Q: What does optB88-vdW give for CuSrGe [#194] (remark: without LO-TO splitting)?
A: The highest Γ-point phonon frequency is 207 cm-1.

Task: estimate the DFT-PBEsol result for alpha-ZnP2 [#96] (-2.25% uniaxial strain parallel to [001]) (remark: without LO-TO splitting).
Answer: highest Γ-point phonon frequency 479 cm-1

Q: What does DFT-HSE06 give for Pb5S2Se2Te [R3m] (remark: without LO-TO splitting)?
A: The highest Γ-point phonon frequency is 223 cm-1.

Task: estimate the PET-MAD-S 1.6 (machine-learned potential) result for MgTaIr2 [Pmmm] (remark: without LO-TO splitting).
Answer: highest Γ-point phonon frequency 343 cm-1

Q: What does BLYP+D3(BJ) give for HgO [#154] (ε_biax = +1.5% in the (11-20) plane) (remark: without LO-TO splitting)?
A: The highest Γ-point phonon frequency is 556 cm-1.

Task: estimate the DFT-PBEsol result for ordered Hg0.2Mg0.8S [#119] (remark: without LO-TO splitting).
Answer: highest Γ-point phonon frequency 394 cm-1

Q: What does PET-OMat-S (machine-learned potential) give for SnSi4C [#44] (remark: without LO-TO splitting)?
A: The highest Γ-point phonon frequency is 545 cm-1.

Task: estimate the DFT-PBEsol result for RuNiCaGe2 [#119] (remark: without LO-TO splitting).
Answer: highest Γ-point phonon frequency 294 cm-1

Q: What does DFT-HSE06 give for MgP2O6 [#12] (remark: without LO-TO splitting)?
A: The highest Γ-point phonon frequency is 1304 cm-1.

Task: estimate the r2SCAN+rVV10 result for Al2Mg2Te2Se3 [#164] (remark: without LO-TO splitting).
Answer: highest Γ-point phonon frequency 469 cm-1

Q: What does DFT-r2SCAN give for AlInMg2F8 [#12] (remark: has imaginary modes; without LO-TO splitting)?
A: The highest Γ-point phonon frequency is 673 cm-1.

Task: estimate the DFT (LDA) result for SnAu4Ag [#216] (remark: without LO-TO splitting).
Answer: highest Γ-point phonon frequency 258 cm-1